crystal  space group  functional  result
rutile titanium dioxide  -  DFT (PBE)  volume of the unit cell 64.08 Å³; number of atoms in the cell 6
monoclinic BiSnIn  Cm, no. 8  PET-OMat-S (machine-learned potential)  unit cell volume 202.6 Å³; number of atoms in the cell 6
monoclinic Mo2SeTe3  Pm, no. 6  PBE+D3(BJ)  cell volume V 278.2 Å³; number of formula units Z 2
cubic IrLaB  P213, no. 198  DFT (PBE)  cell volume 217.6 Å³; number of atoms in the cell 12